Simulation summary

DFT-r2SCAN gives tetragonal Zr-Mn-Ga compound ZrMnGa5 (#123) a Mn quadrupolar coupling magnitude of 15.5 MHz and a highest Mn NQR frequency of 4.65 MHz. DFT-r2SCAN predicts that monoclinic Mg-Zn-Bi compound Mg3ZnBi (#11) has a Bi quadrupolar coupling magnitude of 274 MHz and a highest Bi NQR frequency of 44.1 MHz. r²SCAN+U predicts that CaLaMnRuO6 (Pc) has a La quadrupolar coupling magnitude of 55.1 MHz, a highest La NQR frequency of 11.7 MHz, an EFG V_zz (Mn) of -0.70 ×10²¹ V/m², a quadrupole asymmetry parameter for manganese of 0.14, a Mn quadrupolar coupling magnitude of 5.58 MHz and a highest Mn NQR frequency of 1.67 MHz. DFT-r2SCAN gives tetragonal lanthanum rhodium gallium germanide LaRh2GaGe (#107) a Ge quadrupolar coupling magnitude of 20.0 MHz and a highest Ge NQR frequency of 3.33 MHz. DFT-r2SCAN predicts that TiPt2Zn2 (Cmmm) has a Zn quadrupolar coupling magnitude of 7.86 MHz and a highest Zn NQR frequency of 2.26 MHz. DFT-r2SCAN predicts that orthorhombic La-In-Al compound La8InAl2 (#71) has an Al quadrupolar coupling magnitude of 4.48 MHz and a highest Al NQR frequency of 1.30 MHz. DFT-r2SCAN gives Sc2VCo3 (P63/mmc) a V quadrupolar coupling magnitude of 4.45 MHz, a highest V NQR frequency of 0.954 MHz, an EFG V_zz (Co) of 2.67 ×10²¹ V/m², a quadrupole asymmetry parameter for cobalt of 0.12, a Co quadrupolar coupling magnitude of 27.1 MHz and a highest Co NQR frequency of 5.81 MHz. r²SCAN+rVV10 predicts that trigonal rubidium sodium tantalum chloride RbNaTaCl6 (#163) has a Na quadrupolar coupling magnitude of 0.740 MHz, a highest Na NQR frequency of 0.373 MHz, an EFG V_zz (Ta) of 27.0 ×10²¹ V/m², a quadrupole asymmetry parameter for tantalum of 0.06, a Ta quadrupolar coupling magnitude of 2072 MHz and a highest Ta NQR frequency of 444 MHz. DFT-r2SCAN gives tetragonal LaCuON (#129) a Cu quadrupolar coupling magnitude of 16.6 MHz, a highest Cu NQR frequency of 8.30 MHz, an EFG V_zz (O) of 1.25 ×10²¹ V/m², a quadrupole asymmetry parameter for oxygen of 0.00, an O quadrupolar coupling magnitude of 0.772 MHz and a highest O NQR frequency of 0.231 MHz. DFT-r2SCAN gives monoclinic lanthanum ruthenium tin nitride La2Ru2Sn2N (#12) a Ru quadrupolar coupling magnitude of 22.2 MHz, a highest Ru NQR frequency of 6.59 MHz, an EFG V_zz (Sn) of 13.8 ×10²¹ V/m², a quadrupole asymmetry parameter for tin of 0.23, an EFG V_zz (N) of -2.80 ×10²¹ V/m² and a quadrupole asymmetry parameter for nitrogen of 0.19. r²SCAN+rVV10 gives orthorhombic cesium rubidium strontium bromide Cs2RbSrBr5 (#71) a Rb quadrupolar coupling magnitude of 4.55 MHz, a highest Rb NQR frequency of 2.57 MHz, an EFG V_zz (Sr) of 1.34 ×10²¹ V/m², a quadrupole asymmetry parameter for strontium of 0.76, a Sr quadrupolar coupling magnitude of 9.89 MHz and a highest Sr NQR frequency of 1.57 MHz. DFT-r2SCAN gives monoclinic Ba-Mg-In compound Ba2Mg6In (#12) an In quadrupolar coupling magnitude of 161 MHz and a highest In NQR frequency of 26.2 MHz.